Simulation summary

hexagonal Ru(0001) covered by rhombohedral PdCoO2(01-15); r2SCAN+rVV10; W_sep 3.07 J/m2; minimum atom–atom distance between film and substrate 2.16 Å; work function difference (film minus the substrate) -0.946 eV
a-Ca0.6Zr0.4O1.4 on top of GaN; r2SCAN with hybrid band edges (remark: a learned potential made the glass); valence band step from the insulator to the semiconductor 0.753 eV
YGeSb in Cmcm, #63; r2SCAN; free-carrier plasma energy without interband screening 5.10 eV; lowest bare plasma energy over all polarisations 2.04 eV; lowest bulk plasmon energy 15.36 eV; absorptance averaged over the solar spectrum in the opaque limit 41 %; T_vis of a 10 nm film 28 %; bandwidth of hyperbolic dispersion 0.00 eV
FeCs2H4 in I4/mmm, #139; PBEsol; heat of formation 0.06 eV atom⁻¹
Sc4Ru2PdGa in R-3m; r2SCAN; ratio of absorption cross-section to particle volume for a small sphere suspended in water at wavelengths of 400 to 700 nm 17 μm²/μm³; ratio of absorption cross-section to particle volume for a small sphere suspended in water at wavelengths of 700 to 1350 nm 7.1 μm²/μm³
AgY8Ge5 in I-4, #82; r2SCAN; cell volume per atom 24.9 A^3/atom
hexagonal Hf3Al3C5(0001) covered by hexagonal Zr(0001); r2SCAN+rVV10; W_sep 4.14 J/m2; minimum atom–atom distance between film and substrate 2.95 Å; work function difference (film minus the substrate) 1.09 eV
Sn4CuIr2 in R-3m, #166; r2SCAN; ratio of absorption cross-section to particle volume for a small sphere suspended in water at wavelengths of 400 to 700 nm 16 μm²/μm³; ratio of absorption cross-section to particle volume for a small sphere suspended in water at wavelengths of 700 to 1350 nm 6.0 μm²/μm³